| crystal | space group | method | result |
|---|---|---|---|
| Zn2SnS4 | I-4 | r2SCAN | conventional cell volume 313.7 Å³; number of atoms in the cell 14 |
| Hf3TaS6Se2 | C2/m | HSE06+D3(BJ) | conventional cell volume (Z = 2) 500.3 Å³ |
| trigonal Ba6Mg6AsP5H6 | P31m | HSE06 | conventional cell volume (Z = 1) 510.7 Å³ |
| hexagonal Sr5P3H | P63/mcm | r2SCAN+rVV10 | conventional cell volume 461.2 Å³; number of atoms in the cell 18 |
| cubic ScZrPd2 | Fm-3m | r2SCAN | conventional cell volume (16 atoms) 292.5 Å³; volume per atom 18.28 Å³ |
| monoclinic Ba2PdUO6 | C2/m | r2SCAN+rVV10 | conventional cell volume 317.6 Å³; number of formula units Z 2; volume per atom 15.88 Å³ |
| K3Zn2O4 | C2/c | r2SCAN | conventional cell volume (36 atoms) 580.0 Å³; volume per atom 16.11 Å³ |
| orthorhombic Hf3Ni2Si3 | Cmcm | r2SCAN | conventional cell volume 480.6 Å³; number of formula units Z 4 |
| chalcopyrite zinc silicon diarsenide | - | SevenNet-l3i5 (machine-learned potential) | conventional cell volume 356.6 Å³; number of formula units Z 4; volume per atom 22.29 Å³ |
| NaSr2O6I | Fm-3m | HSE06 | conventional cell volume 534.7 Å³; number of formula units Z 4; volume per atom 13.37 Å³ |
| trigonal Ti5NbC3N3 | P3m1 | PBE | conventional cell volume (Z = 1) 120.9 Å³; volume per atom 10.08 Å³ |
| hexagonal Ti2Ru2AsP | P-6 | MACE-MPA-0 (machine-learned potential) | conventional cell volume 260.5 Å³; number of formula units Z 3 |
| orthorhombic DyV2O4 | Fddd | r2SCAN+U | conventional cell volume 627.2 Å³; number of formula units Z 8 |
| monoclinic MgZnSi2P4 | Pc | r2SCAN+rVV10 | conventional cell volume 317.1 Å³; number of formula units Z 2; volume per atom 19.82 Å³ |
| Ti2MoN3 | R-3m | r2SCAN | conventional cell volume (hexagonal axes) 348.1 Å³; number of atoms in the cell 36 |
| Bi2Al4O9 | Pbam | HSE06 | conventional cell volume (30 atoms) 357.9 Å³; volume per atom 11.93 Å³ |